Simulation summary

Task: estimate the DFT-PBE result for Ba2TiGe2O8 [Cmm2].
Answer: formation energy per atom -2.46 eV per atom

Task: estimate the DFT (r2SCAN) result for Pd2AgAu8 [C2/m].
Answer: formation energy per atom -0.08 eV per atom

Q: What does r²SCAN+rVV10 give for Ni2PtS6 [C2/m]?
A: The formation energy per atom is -0.36 eV per atom.

Q: What does MACE-MPA-0 (machine-learned potential) give for Li5PS4Cl2 [Amm2]?
A: The formation energy per atom is -1.25 eV per atom.